{"formula": "AgAsS2", "sg": "P2_1", "xc": "DFT (r2SCAN)", "conventional cell volume [Å³]": 173.2, "number of atoms in the cell": 8, "volume per atom [Å³]": 21.65}
{"formula": "Li2MgSiTe4", "sg": "I-42m", "xc": "DFT (r2SCAN)", "volume of the unit cell [Å³]": 487.1, "number of atoms in the cell": 16, "volume per atom [Å³]": 30.44}
{"formula": "Ti3NiAgAl", "sg": "I4/mmm", "xc": "r2SCAN+rVV10", "volume of the unit cell [Å³]": 367.3, "number of atoms in the cell": 24, "volume per atom [Å³]": 15.30}
{"formula": "D019 Ir3W", "xc": "DFT (r2SCAN)", "unit cell volume [Å³]": 115.5, "number of atoms in the cell": 8}
{"formula": "Tl3VO4", "sg": "Imm2", "xc": "DFT (r2SCAN)", "conventional cell volume [Å³]": 314.9, "number of formula units Z": 2}
{"formula": "CaO2", "sg": "P2_12_12_1", "xc": "DFT (r2SCAN)", "unit cell volume (12 atoms) [Å³]": 148.2, "volume per atom [Å³]": 12.35}
{"formula": "Sn3NbTe5", "sg": "P312", "xc": "r2SCAN+rVV10", "volume of the conventional unit cell (Z = 4) [Å³]": 1154}
{"formula": "CsBrF6", "sg": "R-3m", "xc": "DFT (PBEsol)", "unit cell volume (hexagonal axes) [Å³]": 444.2, "number of formula units Z": 3}
{"formula": "Ga2Ni2RuFeMn2", "sg": "P-4m2", "xc": "DFT (PBEsol)", "unit cell volume (8 atoms) [Å³]": 95.50}
{"formula": "B2 AgMg", "xc": "vdW-DF3-opt2", "unit cell volume [Å³]": 36.00, "number of atoms in the cell": 2, "volume per atom [Å³]": 18.00}
{"formula": "LaInSe3", "sg": "Pnma", "xc": "r2SCAN+rVV10", "unit-cell volume (20 atoms) [Å³]": 527.2}
{"formula": "Ruddlesden-Popper MnCa2O4", "sg": "I4_1/acd", "xc": "r2SCAN+U", "conventional cell volume (Z = 8) [Å³]": 645.1}
{"formula": "Hf4FeI4", "sg": "Ibam", "xc": "r2SCAN+rVV10", "cell volume V [Å³]": 1071, "number of atoms in the cell": 36}
{"formula": "AlNb", "sg": "P4/mmm", "xc": "DFT (r2SCAN)", "cell volume [Å³]": 33.45, "number of formula units Z": 1}
{"formula": "chalcopyrite BeSiN2", "sg": "I-42d", "xc": "PET-MAD-S 1.6 (machine-learned potential)", "cell volume (16 atoms) [Å³]": 132.6}
{"formula": "Zn2CaSb2", "sg": "P-3m1", "xc": "PET-OMat-S (machine-learned potential)", "cell volume [Å³]": 130.9, "number of atoms in the cell": 5}
{"formula": "Zr8SiCN6", "sg": "C2/m", "xc": "PET-MAD-S 1.6 (machine-learned potential)", "cell volume V (Z = 2) [Å³]": 418.8}
{"formula": "Cd2PCl", "sg": "P3m1", "xc": "DFT (PBE)", "unit cell volume [Å³]": 117.5, "number of atoms in the cell": 4}
{"formula": "cubic KBH4", "sg": "F-43m", "xc": "DFT (LDA)", "unit cell volume (24 atoms) [Å³]": 252.3, "volume per atom [Å³]": 10.51}
{"formula": "Ni5GeO4(BO3)2", "sg": "C2/c", "xc": "r2SCAN+U", "unit cell volume (Z = 8) [Å³]": 1332}
{"formula": "VRe2", "sg": "I4/mmm", "xc": "HISS", "volume of the conventional unit cell [Å³]": 82.93, "number of formula units Z": 2, "volume per atom [Å³]": 13.82}
{"formula": "In4Ni2LaCa", "sg": "Amm2", "xc": "DFT (r2SCAN)", "unit cell volume [Å³]": 351.4, "number of atoms in the cell": 16, "volume per atom [Å³]": 21.96}
{"formula": "GaCd3Cu8GdGe3Te4Se12", "sg": "Pm", "xc": "r2SCAN+rVV10", "cell volume V (32 atoms) [Å³]": 768.6}
{"formula": "VSnPt2Se6", "sg": "Pmn2_1", "xc": "r2SCAN+rVV10", "unit cell volume (Z = 6) [Å³]": 1308}
{"formula": "AlCuPt2", "sg": "P4/mmm", "xc": "PET-OMAD-S (machine-learned potential)", "unit cell volume (Z = 1) [Å³]": 54.38, "volume per atom [Å³]": 13.60}
{"formula": "zinc-blende BP", "xc": "DFT (PBEsol)", "cell volume (Z = 4) [Å³]": 92.41}
{"formula": "MoSe3", "sg": "P2_1/c", "xc": "PET-OMAD-S (machine-learned potential)", "unit cell volume [Å³]": 701.4, "number of atoms in the cell": 32, "volume per atom [Å³]": 21.92}
{"formula": "Zn5O4S", "sg": "I-4", "xc": "DFT (r2SCAN)", "cell volume V [Å³]": 260.8, "number of atoms in the cell": 20}
{"formula": "TeSbCl", "sg": "P3m1", "xc": "PBEsol+D3", "remark": "doubtful: it relaxed to a cell whose proportions differ from the given one's by over 8%", "unit cell volume [Å³]": 86.70, "number of formula units Z": 1, "volume per atom [Å³]": 28.90}
{"formula": "Nb3CON", "sg": "Imm2", "xc": "optPBE-vdW", "volume of the conventional unit cell [Å³]": 286.1, "number of formula units Z": 4}
{"formula": "Si2GeO6", "sg": "C222", "xc": "SevenNet-0 (machine-learned potential)", "unit cell volume (18 atoms) [Å³]": 268.1}
{"formula": "HfN", "sg": "P6_3mc", "xc": "DFT (PBE)", "unit cell volume [Å³]": 59.86, "number of formula units Z": 2, "volume per atom [Å³]": 14.97}